{"formula": "La4Mg3Rh2", "sg": "P2/m", "xc": "r²SCAN", "energy above the convex hull [meV per atom]": 17, "cohesive energy [eV per atom]": 3.97, "N(EF) [per eV per atom]": 0.63, "bare Sommerfeld coefficient [mJ/(mol K²)]": 13.41, "crystallographic density Dx [g/cm3]": 5.51}
{"formula": "As₄Te₃", "sg": "R3̄m, #166", "xc": "r2SCAN+rVV10", "energy above the convex hull [meV per atom]": 42, "cohesive energy [eV per atom]": 2.78, "N(EF) [per eV per atom]": 0.05, "bare Sommerfeld coefficient [mJ/(mol K²)]": 0.91, "crystallographic density Dx [g/cm3]": 6.22, "DFT+SOC formation energy [eV per atom]": 0.040}
{"formula": "AlTiHf₂C", "sg": "P4/mmm, #123", "xc": "r²SCAN", "energy above the convex hull [meV per atom]": 87, "cohesive energy [eV per atom]": 6.32, "N(EF) [per eV per atom]": 0.57, "bare Sommerfeld coefficient [mJ/(mol K²)]": 6.65, "crystallographic density Dx [g/cm3]": 8.90, "DFT+SOC formation energy [eV per atom]": -0.594}
{"formula": "CaSn2F6", "sg": "C2/c", "xc": "r²SCAN", "constant-volume heat capacity at 50 K [J/(mol K)]": 51.3, "constant-volume heat capacity at 100 K [J/(mol K)]": 112.5, "constant-volume heat capacity at 200 K [J/(mol K)]": 177.3, "constant-volume heat capacity at 298 K [J/(mol K)]": 200.7, "constant-volume heat capacity at 600 K [J/(mol K)]": 217.8, "constant-volume heat capacity at 1000 K [J/(mol K)]": 222.3}
{"formula": "Lu5TiZn6", "sg": "Immm", "xc": "PBEsol+DMFT", "remark": "doubtful: the result may owe much to the strain of another method's geometry", "γ [mJ/(mol K²)]": 41.03}
{"formula": "Ni₃Mn₂", "sg": "R3̄m, #166", "xc": "PBEsol+DMFT", "γ [mJ/(mol K²)]": 41.245}
{"formula": "Pt₃Co₂V₃", "sg": "Pmmm, #47", "xc": "r²SCAN", "energy above the convex hull [meV per atom]": 141, "cohesive energy [eV per atom]": 5.43, "N(EF) [per eV per atom]": 0.71, "bare Sommerfeld coefficient [mJ/(mol K²)]": 13.36, "crystallographic density Dx [g/cm3]": 13.37, "DFT+SOC formation energy [eV per atom]": -0.367}
{"formula": "Cr2CoGe", "sg": "F-43m", "xc": "PBEsol+DMFT", "γ [mJ/(mol K²)]": 32.432}